First-principles data

[r2SCAN+rVV10] LaIrO₄ (space group P2₁/c), (001) face, 7.4-Å-thick slab: near-Fermi-level density of states (DOS, window half-width ≈ 0.2 eV) = 0.538 states/eV per atom
[HSE06 hybrid DFT] TaAu₂ (space group P6₃/mmc), using the TaRh₂ cell parameters: near-Fermi-level density of states (DOS, window half-width ≈ 0.2 eV) = 0.425 states/eV per atom
[DFT (PBEsol)] Mo₂Rh₂Pt₅ (space group C2/m), (100) face, 8.2-Å-thick slab: near-Fermi-level density of states (DOS, window half-width ≈ 0.2 eV) = 0.994 states/eV per atom
[BEEF-vdW] ZrMnCoSn (space group F-43m): near-Fermi-level density of states (DOS, window half-width ≈ 0.2 eV) = 0.256 states/eV per atom, ⟨vF⟩ = 1.483 10⁵ m/s, Hill-averaged shear modulus GH = 89.84 GPa, E_Hill = 227.1 GPa, elastic stiffness coefficient c11 = 281.3 GPa, elastic stiffness coefficient c12 = 99.95 GPa
[r2SCAN meta-GGA] PdTl₆ (space group P4/mmm), using the PdIn₆ cell parameters: near-Fermi-level density of states (DOS, window half-width ≈ 0.2 eV) = 0.492 states/eV per atom
[DFT (PBEsol)] Ni6BSn2 (space group Fm-3m): near-Fermi-level density of states (DOS, window half-width ≈ 0.2 eV) = 0.655 states/eV per atom
[HSE06 hybrid DFT] InAl₂NAs₂ (space group Cm): near-Fermi-level density of states (DOS, window half-width ≈ 0.2 eV) = 0.022 states/eV per atom
[r2SCAN meta-GGA] MoAlSi (space group P3₂12): near-Fermi-level density of states (DOS, window half-width ≈ 0.2 eV) = 0.508 states/eV per atom
[SCAN] Ge₇C (space group Pm): near-Fermi-level density of states (DOS, window half-width ≈ 0.2 eV) = 0.086 states/eV per atom
[r2SCAN meta-GGA] CoPt3 (space group I4/mmm), (100) surface, 7.6 Å film: near-Fermi-level density of states (DOS, window half-width ≈ 0.2 eV) = 0.908 states/eV per atom, spin polarization near the Fermi level = -35.14 %, largest single-site spin moment (m_max) = 2.318 Bohr magnetons
[LAK] Mg₃ZrIr₄ (space group P4/mmm), using the Mg₃TaIr₄ cell parameters: near-Fermi-level density of states (DOS, window half-width ≈ 0.2 eV) = 0.327 states/eV per atom
[r2SCAN meta-GGA] FeRuPtAu₅ (space group Pmm2): near-Fermi-level density of states (DOS, window half-width ≈ 0.2 eV) = 0.531 states/eV per atom, spin polarization near the Fermi level = -34.05 %, Hill-averaged shear modulus GH = 33.81 GPa, E_Hill = 95.19 GPa, largest single-site spin moment (m_max) = 3.398 Bohr magnetons, VRH Poisson's ratio = 0.408
[r2SCAN meta-GGA] V₅Al₄ (space group I4/mmm), -0.5% isotropic strain within the (110) plane: near-Fermi-level density of states (DOS, window half-width ≈ 0.2 eV) = 0.527 states/eV per atom, elastic strain energy = 0.606 meV/atom, average in-plane stress (tensile positive) = -1.399 GPa
[r2SCAN meta-GGA] Zr₄GaSiC₂ (space group P-6m2), +2.4% isotropic strain within the (10-10) plane: near-Fermi-level density of states (DOS, window half-width ≈ 0.2 eV) = 0.355 states/eV per atom, elastic strain energy = 16.98 meV/atom, average in-plane stress (tensile positive) = 6.613 GPa
[optPBE-vdW] Ca2Al3Ga5 (space group Amm2): near-Fermi-level density of states (DOS, window half-width ≈ 0.2 eV) = 0.244 states/eV per atom
[MS1] γ-TiCu (space group P4/nmm): near-Fermi-level density of states (DOS, window half-width ≈ 0.2 eV) = 0.587 states/eV per atom, ⟨vF⟩ = 3.814 10⁵ m/s